DFT results

r²SCAN gives Zr3O3N2 (Cmcm) a volume of the unit cell (Z = 4) of 458.9 Å³.

r²SCAN+rVV10 predicts that La4AsPTe2 (P2/m) has a volume of the conventional unit cell (Z = 1) of 248.0 Å³.

GGA-PBEsol gives NbCu4 (R-3m) a unit cell volume (hexagonal axes, Z = 3) of 192.6 Å³.

GGA-PBEsol gives BiTeSe (C2/m) a volume of the conventional unit cell of 356.9 Å³ and a number of atoms in the cell of 12.

GGA-PBE predicts that Mg2PbSn2S5 (I4/mmm) has a unit cell volume of 460.9 Å³ and a number of atoms in the cell of 20.

r²SCAN predicts that Mn3CoPd2 (P4/mmm) has a conventional cell volume of 83.76 Å³ and a number of atoms in the cell of 6.

r²SCAN+rVV10 gives AlVO4 (Cmcm) a volume of the conventional unit cell of 255.1 Å³ and a number of formula units Z of 4.

AM05 gives YAgSeS (P3m1) a unit cell volume of 286.1 Å³ and a number of formula units Z of 3.

r²SCAN gives ZnVO3 (Cmcm) a cell volume V of 279.8 Å³ and a number of formula units Z of 4.

r²SCAN predicts that Sc4N3 (C2/m) has a conventional cell volume of 371.6 Å³, a number of formula units Z of 4 and a volume per atom of 13.27 Å³.

r²SCAN predicts that GeC (P3m1) has a cell volume of 238.1 Å³ and a number of formula units Z of 10.

r²SCAN gives NaLuRhSb (P-43m) a cell volume V (16 atoms) of 331.6 Å³ and a volume per atom of 20.73 Å³.

r²SCAN+rVV10 predicts that Ba4In2Te2S5 (P4/mbm) has a cell volume (Z = 2) of 773.5 Å³.

MACE-MPA-0 (machine-learned potential) gives NbZrGe2O8 (P-42m) a volume of the unit cell of 131.5 Å³, a number of formula units Z of 1 and a volume per atom of 10.95 Å³.

PBE+D3(BJ) gives HfCl4 (C2/c) a unit cell volume (Z = 4) of 549.5 Å³.

GGA-PBEsol predicts that CuAgBiF8 (Cm) has a conventional cell volume (22 atoms) of 331.5 Å³.